Computed values

monoclinic Li$_{2}$MoOF$_{5}$ (Cm, #8) by GGA-PBEsol => magnetic moment per formula unit 1.00 μB
trigonal KMnSbI$_{6}$ (P312, #149) by HSE (remark: other calculations of this phase find no net moment) => net moment 5.00 μB/formula unit